Simulation summary

compound & symmetry & system & functional & remark & result & experiment \\
\hline
grattarolaite (Fe₃O₃(PO₄)) & - & at 300 K & r2SCAN+U & - & phononic part of the thermal conductivity 4.4 W/m·K; isotopically pure lattice thermal conductivity 4.4 W/m·K; lattice thermal conductivity κ_L for 100 nm grains 3.4 W/m·K; phononic thermal diffusivity 1.7 mm²/s; heat capacity at constant volume (C_v) 2.50 MJ/(m³ K); C_v-weighted anharmonic phonon linewidth as % of frequency 2.7 & - \\
Mn5O9F & P1 & - & r2SCAN+U+rVV10 & - & site-projected magnetic moment of F 0.04 μ_B & - \\
monoclinic CsCu₂BrCl₂ & P2₁/m & - & r2SCAN+rVV10 & - & valence-band hole effective mass at an angle of 7° to c 4.3 m_0; hole mass along the b-axis 7.9 m_0; hole effective mass at 7° from the normal to the bc plane 12 m_0 & - \\
D024 ZrPt3 & P63/mmc & - & r²SCAN & - & density of states at the Fermi level 0.11 per eV per atom & - \\
monoclinic Na₃GaCr₂S₆ & C2/m & - & r²SCAN & - & average Bader charge of Na 0.85 e; average Bader charge of Ga 1.39 e; average Bader charge of Cr 1.44 e; average Bader charge of S -1.14 e & - \\
CsAg2CdF5 & Immm & - & r²SCAN & - & ρ 5.823 g cm⁻³; average nearest-neighbor distance 2.339 angstrom; lattice parameter a 4.408 angstrom; b lattice parameter 6.322 angstrom; c-axis length 11.38 angstrom; average Ag-site bond length (7 nearest neighbors) 2.612 angstrom & - \\
cristobalite-like germanium diselenide & I4̄2d & - & r2SCAN+rVV10 and r2SCAN & - & frequency of the strongest IR mode 265 cm⁻¹; band strength A of the most intense IR absorption 288 km/mol; total IR intensity 532 km/mol; highest polar LO phonon frequency 305 cm⁻¹ & - \\
TiTa5C3 & C2/m & - & r2SCAN+DMFT at 600 K with a fixed double counting, paramagnetic & - & energy gap from paramagnetic DMFT 0.0 eV; DMFT mass enhancement 1/Z 1.03; maximum DMFT instantaneous local moment √⟨m_z²⟩ 1.54 μ_B; largest long-lived local moment along one axis in paramagnetic DMFT 0.08 μ_B & - \\
monoclinic Cs₃AlGe₂O₇ & C2/c & - & r²SCAN & - & bulk modulus B 34 GPa & - \\
orthorhombic Sc₃RhB₇ & Cmcm & - & r²SCAN & - & scandium 3d density of states at the Fermi energy per eV per scandium atom 0.54; rhodium 4d density of states at the Fermi energy per eV per rhodium atom 0.48; boron 2p density of states at the Fermi energy per eV per boron atom 0.10 & - \\
Mg3BN3 & P4/mmm & Be on B's site, in the growth that favours it most & r2SCAN with HSE06 band edges & - & E_form at the VBM (q = 0) 1.17 eV; E_form at the VBM (q = -1) 1.23 eV & - \\
monoclinic Na₄CuTeO₆ & C2/c & - & r²SCAN & - & saturation magnetic polarisation J_s 0.082 T & - \\
cubic gallium fluoride (GaF₃) & Im3̄ & - & r2SCAN shifted to the HSE06 gap & - & static refractive index n(0) 1.44; electronic dielectric constant 2.06; refractive index at a wavelength of 589 nm 1.44; Abbe no. 99; threshold energy for direct absorption of 1 per micrometer 8.06 eV; theoretical absorption threshold measured from the band-gap energy 0.41 eV & GaF3 (R-3c): refractive index 1.457 (at 589 nm, only one index listed) \\
orthorhombic UPd₂Ga & Pnma & - & r²SCAN & - & Pd-site V_zz -7.78 ×10²¹ V/m²; electric field gradient asymmetry η at the palladium nucleus 0.60; magnitude of the Pd quadrupole coupling constant 124 MHz; position of the highest-frequency peak in the palladium NQR spectrum 35.1 MHz; Ga-site V_zz 4.97 ×10²¹ V/m²; electric field gradient asymmetry η at the gallium nucleus 0.21 & - \\
tetragonal Y₂Rh₅AlB₂ & P4/mbm & - & r²SCAN & - & ρ 8.71 g cm⁻³; formation energy ΔE_cp relative to the most competing phases -26 meV atom⁻¹; cohesive energy 6.06 eV per atom; total DOS at the Fermi energy 0.28 per eV per atom & - \\
(0 1 0)-oriented monoclinic As₄Se₂S₃ surface & C2/c & terminated by S over Se₂S₂, from the bulk band edges & r2SCAN+rVV10 & - & surface IP 5.2 eV & - \\
orthorhombic ordered MgTe₀.₂Se₀.₈ & Immm & - & MACE-MPA-0 (machine-learned potential) & - & average volume per atom 22 Å³ per atom & - \\
(101̄0)-oriented wurtzite boron phosphide surface & P6₃mc & terminated by BP over BP & r²SCAN & - & bulk CBM minus lowest unoccupied surface-state energy 0.73 eV; direction-averaged surface stress (tensile positive) -0.8 N/m & - \\
triclinic sodium orthogermanate (Na₄GeO₄) & P1̄ & Cl substitutional on O (ClO), site 2i at 0.35 0.85 0.93 & r2SCAN with HSE06 band edges & - & N_unpaired (q = +1) 0.00; N_unpaired (q = 0) 1; N_unpaired (q = -1) 0.00 & - \\
cubic YAlF₆ & Fm3̄m & +3% biaxial strain in the (001) plane, other dimensions held & GGA-PBEsol & - & lowest zone-center optical phonon frequency (negative if imaginary) 75.67 cm⁻¹; direction-averaged optical dielectric constant 1.955; directionally averaged long-wavelength refractive index 1.398; extraordinary minus ordinary refractive index -0.004 & - \\
film of orthorhombic Zn₂SnO₄(101) [spinel (111)] on orthorhombic InGaN₂(100) [wurtzite (11-20)] & - & - & r2SCAN+rVV10 & - & interfacial work of separation 1.81 J m⁻²; smallest cross-interface atomic separation 1.89 angstrom; interfacial dipole -0.96 eV & - \\
monoclinic Be₂Ge₂As₃P & C2 & Zn substitutional on Ge (ZnGe) & a hydrogen-like model (on r2SCAN's band mass) & a hydrogen-like estimate & acceptor transition level relative to the valence band maximum 0.04 eV; depth of the defect's deepest level from the nearer band edge 0.14 eV & - \\
SrCaSb4 & Pm & - & r2SCAN+rVV10 & metallic, and in good metals electrons carry most of the heat & B/G 1.84; P-wave velocity V_P 3.30 km s⁻¹; shear wave velocity 1.85 km s⁻¹; v_m 2.06 km s⁻¹; Debye temperature θ_D 197 K; minimum lattice thermal conductivity 0.40 W/m·K & - \\
orthorhombic barium metaniobate (BaNb₂O₆) & Pbam & vacancy on the Ba sublattice (VBa), in the growth that favours it most & r2SCAN with HSE06 band edges & - & midgap formation energy 1.20 eV & - \\
trigonal CsNpPuCl₆ & P3̄1c & - & r2SCAN+U & - & saturation magnetic polarisation J_s 0.33 T & - \\
I4/mmm Ba2SnO4(001) on P-43n Ag3PO4(100) & - & - & r2SCAN+rVV10 & - & interfacial work of separation 0.926 J m⁻²; smallest cross-interface atomic separation 2.19 angstrom; interfacial dipole -2.31 eV & - \\
TcGe & Pnma & - & r²SCAN & - & bulk modulus B 205 GPa & - \\
Rb2MnO3 & Cmcm & - & r2SCAN+U & - & average Bader volume of Rb 23.5 Å³; average Bader volume of Mn 7.7 Å³; average Bader volume of O 15.3 Å³ & - \\
rhombohedral AuSiAs & R3̄ & - & HSE06+D3 & - & average volume per atom 21 Å³ per atom & - \\
film of hexagonal Ru(0001) on monoclinic Pt₃Si(110) & - & - & r2SCAN+rVV10 & - & interfacial work of separation 4.62 J m⁻²; smallest cross-interface atomic separation 2.52 angstrom; Φ(Ru) − Φ(Pt₃Si) -0.44 eV & - \\
tetragonal Sr₂CaAuN & P4/mmm & - & r2SCAN+rVV10 & - & worst-axis ρ_0λ 24.0 ×10⁻¹⁶ Ω m² & - \\
cubic CaTeF₆ & Fm3̄m & - & BEEF-vdW & - & theoretical energy band gap 4.6 eV & - \\